Calculated properties

Within DFT-r2SCAN, intermetallic YGa6 [P4/nbm] is found to have a volume of the conventional unit cell (Z = 2) of 264.3 Å³ and a volume per atom of 18.88 Å³.